Calculated properties

When hexagonal silver lead silicide (Ag2PbSi) (P63/mmc) is calculated with PBEsol, the unit cell volume (Z = 2) is 172.3 Å³.
When tetragonal intermetallic Ti4Co5Ni (P4/mmm) is calculated with PET-OMat-S (machine-learned potential), the unit cell volume is 126.9 Å³ and the number of atoms in the cell is 10.
When zinc blende HgO is calculated with MACE-MPA-0 (machine-learned potential), the unit cell volume (8 atoms) is 149.8 Å³ and the volume per atom is 18.73 Å³.
We ran revPBE on cubic barium titanium tin oxide (Ba2TiSnO6) (Fm-3m) and found that its unit cell volume is 568.3 Å³ and its number of formula units Z is 4.
When triclinic Mg2Ti2XeF14 (P-1) is calculated with r²SCAN, the unit cell volume is 288.6 Å³, the number of formula units Z is 1 and the volume per atom is 15.19 Å³.
We ran EAM (force field) on trigonal intermetallic TiTa (P-3m1) and found that its unit cell volume is 71.07 Å³ and its number of formula units Z is 2.
We ran r²SCAN on hexagonal indium gallium nitride (InGa2N3) (P61) and found that its unit cell volume (36 atoms) is 455.8 Å³.
When Sr3HfFeRuO9 (P3m1) is calculated with r²SCAN (remark: doubtful), the unit cell volume is 182.0 Å³ and the number of atoms in the cell is 15.
We ran LDA on orthorhombic intermetallic Ca2Ni2Cu (Immm) and found that its unit cell volume (10 atoms) is 171.0 Å³ and its volume per atom is 17.10 Å³.
We ran CAM-B3LYP on tetragonal silver thallium sulfide (AgTlS2) (P-4m2) and found that its unit cell volume is 103.6 Å³ and its number of atoms in the cell is 4.
When hexagonal AgBa2PF2 (P63/mmc) is calculated with BEEF-vdW, the unit cell volume (12 atoms) is 291.1 Å³.
When orthorhombic intermetallic NdMn2 (Ama2) is calculated with r²SCAN, the unit cell volume is 512.4 Å³, the number of formula units Z is 8 and the volume per atom is 21.35 Å³.
We ran PET-OMAD-S (machine-learned potential) on orthorhombic Ca4Au4AsP3 (Fmm2) and found that its unit cell volume is 1002 Å³ and its number of formula units Z is 4.
When orthorhombic intermetallic LiCaBi (Pnma) is calculated with r²SCAN+rVV10, the unit cell volume is 307.1 Å³ and the number of formula units Z is 4.
We ran r²SCAN on Mg3B7O13F (R3c) and found that its unit cell volume (hexagonal axes) is 1309 Å³ and its number of formula units Z is 6.
We ran r²SCAN+rVV10 on rhombohedral Be4ON2 (R3m) and found that its unit cell volume (hexagonal axes, Z = 3) is 143.2 Å³.
We ran PET-MAD-S 1.6+D3(BJ) (machine-learned potential) on tetragonal Zn2TeS (P-4m2) and found that its unit cell volume is 93.65 Å³ and its number of formula units Z is 1.
When Rb2PtC2 (P-3m1) is calculated with rMS-RPBEl, the unit cell volume is 142.2 Å³, the number of formula units Z is 1 and the volume per atom is 28.43 Å³.
When KCN (Pmmn) is calculated with revPBE+D3, the unit cell volume (6 atoms) is 140.0 Å³ and the volume per atom is 23.34 Å³.
When orthorhombic vanadium molybdenum nitride (VMoN2) (Pmm2) is calculated with PBEsol, the unit cell volume is 36.50 Å³, the number of formula units Z is 1 and the volume per atom is 9.126 Å³.
We ran PBE+D3(BJ) on trigonal V2SSe2 (P-3m1) and found that its unit cell volume is 113.4 Å³, its number of formula units Z is 1 and its volume per atom is 22.69 Å³.
We ran MS2 on Sc2InAlO6 (R3) and found that its unit cell volume (hexagonal axes) is 332.6 Å³ and its number of formula units Z is 3.
We ran LDA+SOC on orthorhombic intermetallic Sc3Hf2ZrIr6 (Cmmm) and found that its unit cell volume (Z = 2) is 391.7 Å³.
When orthorhombic Pb2SnSTeSe (Imm2) is calculated with LDA, the unit cell volume is 329.0 Å³ and the number of formula units Z is 2.